Simulation summary

Formula & Space group & Functional & Remark & Result \\
\hline
Ba6Al3GaGe2Si2 & P1 & DFT-PBEsol & - & volume of the conventional unit cell (14 atoms) 427.7 Å³; volume per atom 30.55 Å³ \\
tetragonal Cs$_2$HgS$_2$ & I4/mmm, tetragonal & BEEF-vdW & - & cell volume V 455.6 Å³; number of atoms in the cell 10 \\
tetragonal HfZrZn$_2$Ga$_4$ & I4/mmm, tetragonal & DFT-PBEsol & - & unit-cell volume 258.0 Å³; number of atoms in the cell 16 \\
trigonal TiNbGaC & P$\bar{3}$m1, trigonal & DFT-PBEsol & - & unit cell volume (Z = 2) 110.2 Å³; volume per atom 13.78 Å³ \\
ZrTiCrC & P-6m2 & DFT-PBEsol & - & unit cell volume 111.7 Å³; number of formula units Z 2 \\
trigonal Al$_5$BN$_6$ & P3m1, trigonal & DFT-PBEsol & - & unit-cell volume 116.9 Å³; number of formula units Z 1 \\
CoZr6Cl15 & Im-3m & r2SCAN+rVV10 & - & volume of the unit cell (Z = 2) 1054 Å³; volume per atom 23.95 Å³ \\
hexagonal Sc$_3$Al & P6$_3$/mmc, hexagonal & DFT-PBE & - & unit cell volume (8 atoms) 174.3 Å³; volume per atom 21.79 Å³ \\
monoclinic Pd$_4$Au & C2/m, monoclinic & DFT-r2SCAN & - & volume of the conventional unit cell (10 atoms) 154.4 Å³ \\
monoclinic Zn$_2$ScAl$_3$O$_8$ & Cm, monoclinic & MACE-MPA-0 (machine-learned potential) & - & conventional cell volume 296.1 Å³; number of formula units Z 2; volume per atom 10.57 Å³ \\
trigonal Pt$_2$In$_3$ & P$\bar{3}$m1, trigonal & PET-OMAD-S (machine-learned potential) & - & cell volume (Z = 1) 99.18 Å³ \\
tetragonal Ga$_4$GeSb$_2$Te & I$\bar{4}$2m, tetragonal & r2SCAN+D3(BJ) & - & unit cell volume (16 atoms) 436.2 Å³ \\
trigonal Na$_2$PtGeO$_4$ & P$\bar{3}$m1, trigonal & DFT-PBEsol & - & cell volume (8 atoms) 113.2 Å³ \\
monoclinic TiTa$_8$W$_2$ & C2/m, monoclinic & DFT-r2SCAN & - & unit cell volume 385.2 Å³; number of atoms in the cell 22; volume per atom 17.51 Å³ \\
hexagonal KLuO$_2$ & P6$_3$/mmc, hexagonal & PBE0 & - & conventional cell volume (8 atoms) 122.9 Å³ \\
CoMnFeO4 & Imma & r2SCAN+U & - & cell volume 302.7 Å³; number of atoms in the cell 28 \\
Cs3AsS3 & R3m & DFT-r2SCAN & - & cell volume (hexagonal axes) 749.0 Å³; number of formula units Z 3; volume per atom 35.67 Å³ \\
platinum & - & GFN1-xTB (tight binding) & - & volume of the conventional unit cell (4 atoms) 69.12 Å³; volume per atom 17.28 Å³ \\
rhombohedral barium zirconium oxide & R$\bar{3}$c, rhombohedral & DFT-r2SCAN & doubtful & volume of the unit cell (hexagonal axes, 30 atoms) 446.1 Å³; volume per atom 14.87 Å³ \\
tetragonal Ti$_2$RuAl & P4/mmm, tetragonal & DFT-PBEsol & - & cell volume (4 atoms) 59.13 Å³; volume per atom 14.78 Å³ \\
rhombohedral ZnHfS$_3$ & R$\bar{3}$c, rhombohedral & DFT (LDA) & - & unit cell volume (hexagonal axes, 30 atoms) 589.3 Å³; volume per atom 19.64 Å³ \\
LaYAl2O6 & R32 & DFT-r2SCAN & - & unit cell volume (hexagonal axes) 315.8 Å³; number of atoms in the cell 30; volume per atom 10.53 Å³ \\
hexagonal ZrAuGa & P$\bar{6}$m2, hexagonal & DFT-r2SCAN & - & volume of the conventional unit cell (6 atoms) 111.1 Å³; volume per atom 18.52 Å³ \\
MgHg3S4 & P-43m & DFT-HSE06 & - & conventional cell volume 200.7 Å³; number of formula units Z 1 \\